{"formula": "NbCoIrZn", "sg": "F-43m", "case": "193Ir Mössbauer spectrum", "xc": "r2SCAN", "Ir IS vs. Ir metal [mm/s]": 1.13}
{"formula": "SrIrGa5", "sg": "P4/mmm, no. 123", "case": "193Ir nuclear gamma resonance (NGR) spectrum", "xc": "r2SCAN", "Ir IS vs. Ir metal [mm/s]": 0.08}
{"formula": "Nb4Mo3Ir", "sg": "Pmmm", "case": "193Ir Mössbauer spectrum", "xc": "r2SCAN", "Ir IS vs. Ir metal [mm/s]": 1.49}
{"formula": "Hf3IrAl3Ge2", "sg": "P-62m", "case": "193Ir Mössbauer spectrum", "xc": "r2SCAN", "Ir IS vs. Ir metal [mm/s]": 1.42}
{"formula": "Nb4Rh5Ir", "sg": "P-1, no. 2", "case": "193Ir nuclear gamma resonance (NGR) spectrum", "xc": "r2SCAN", "Ir IS vs. Ir metal [mm/s]": 1.30}
{"formula": "SrMgIrZn2", "sg": "P4/mmm, no. 123", "case": "193Ir nuclear gamma resonance (NGR) spectrum", "xc": "r2SCAN", "Ir IS vs. Ir metal [mm/s]": 0.80}
{"formula": "Fe2IrB", "sg": "Cmcm, no. 63", "case": "193Ir nuclear gamma resonance (NGR) spectrum", "xc": "r2SCAN", "Ir IS vs. Ir metal [mm/s]": -0.01}
{"formula": "C13H21Cl2Ir", "sg": "P-1, no. 2", "case": "193Ir nuclear gamma resonance (NGR) spectrum", "xc": "r²SCAN+rVV10", "Ir IS vs. Ir metal [mm/s]": -1.62}
{"formula": "Ti3Ni2IrAl3", "sg": "P-62m", "case": "193Ir Mössbauer spectrum", "xc": "r2SCAN", "Ir IS vs. Ir metal [mm/s]": 0.59}
{"formula": "IrP4", "sg": "P21/c", "case": "193Ir Mössbauer spectrum", "xc": "r2SCAN", "Ir IS vs. Ir metal [mm/s]": 0.01}
{"formula": "AuIrTe4", "sg": "P2/m, no. 10", "case": "193Ir nuclear gamma resonance (NGR) spectrum", "xc": "r²SCAN+rVV10", "Ir IS vs. Ir metal [mm/s]": -0.71}
{"formula": "Ta2Nb5Ir", "sg": "I4/mmm, no. 139", "case": "193Ir nuclear gamma resonance (NGR) spectrum", "xc": "r2SCAN", "Ir IS vs. Ir metal [mm/s]": 1.44}
{"formula": "ScIrIn2", "sg": "Cmcm, no. 63", "case": "193Ir nuclear gamma resonance (NGR) spectrum", "xc": "r2SCAN", "Ir IS vs. Ir metal [mm/s]": 0.46}
{"formula": "La3IrPt2Ga3", "sg": "P-62m, no. 189", "case": "193Ir nuclear gamma resonance (NGR) spectrum", "xc": "r2SCAN", "Ir IS vs. Ir metal [mm/s]": 0.62}
{"formula": "VMnIrAl", "sg": "F-43m", "case": "193Ir Mössbauer spectrum", "xc": "r2SCAN", "Ir IS vs. Ir metal [mm/s]": 1.10, "Ir quadrupole splitting [mm/s]": 0.00}
{"formula": "K2GdIrO6", "sg": "Fm-3m, no. 225", "case": "193Ir nuclear gamma resonance (NGR) spectrum", "xc": "r2SCAN", "Ir IS vs. Ir metal [mm/s]": 1.64, "Ir quadrupole splitting [mm/s]": 0.00}
{"formula": "Zr2Co2Ir", "sg": "Immm, no. 71", "case": "193Ir nuclear gamma resonance (NGR) spectrum", "xc": "r2SCAN", "Ir IS vs. Ir metal [mm/s]": 1.52}
{"formula": "LaMgIr4", "sg": "F-43m", "case": "193Ir Mössbauer spectrum", "xc": "r2SCAN", "Ir IS vs. Ir metal [mm/s]": 1.04}
{"formula": "Zr4IrPt", "sg": "P4/mcc, no. 124", "case": "193Ir nuclear gamma resonance (NGR) spectrum", "xc": "r2SCAN", "Ir IS vs. Ir metal [mm/s]": 2.36}
{"formula": "double perovskite NaPr2IrO6", "case": "193Ir nuclear gamma resonance (NGR) spectrum", "xc": "r2SCAN", "Ir IS vs. Ir metal [mm/s]": 0.04}
{"formula": "Ta2Ir2AlSb", "sg": "I-42d, no. 122", "case": "193Ir nuclear gamma resonance (NGR) spectrum", "xc": "r2SCAN", "Ir IS vs. Ir metal [mm/s]": 1.57}
{"formula": "Ir2InB2", "sg": "I4/mmm, no. 139", "case": "193Ir nuclear gamma resonance (NGR) spectrum", "xc": "r2SCAN", "Ir IS vs. Ir metal [mm/s]": -0.15}
{"formula": "cubic Sr2NiIrO6", "case": "193Ir nuclear gamma resonance (NGR) spectrum", "xc": "r2SCAN", "Ir IS vs. Ir metal [mm/s]": 0.76}
{"formula": "Y2NiIrAl", "sg": "Imm2, no. 44", "case": "193Ir nuclear gamma resonance (NGR) spectrum", "xc": "r2SCAN", "Ir IS vs. Ir metal [mm/s]": 1.67}
{"formula": "NiRh6Ir", "sg": "C2/m, no. 12", "case": "193Ir nuclear gamma resonance (NGR) spectrum", "xc": "r2SCAN", "Ir IS vs. Ir metal [mm/s]": 0.79}
{"formula": "MgNiIr2B", "sg": "P4/mmm", "case": "193Ir Mössbauer spectrum", "xc": "r2SCAN", "Ir IS vs. Ir metal [mm/s]": -0.35}
{"formula": "K2IrCl5·H2O", "sg": "Pnma, no. 62", "case": "193Ir nuclear gamma resonance (NGR) spectrum", "xc": "r2SCAN", "Ir IS vs. Ir metal [mm/s]": -2.07}
{"formula": "Rb2Na2IrO4", "sg": "P21/c, no. 14", "case": "193Ir nuclear gamma resonance (NGR) spectrum", "xc": "r2SCAN", "Ir IS vs. Ir metal [mm/s]": 1.79}
{"formula": "IrPdZnIn", "sg": "F-43m, no. 216", "case": "193Ir nuclear gamma resonance (NGR) spectrum", "xc": "r2SCAN", "Ir IS vs. Ir metal [mm/s]": -1.06, "Ir quadrupole splitting [mm/s]": 0.00}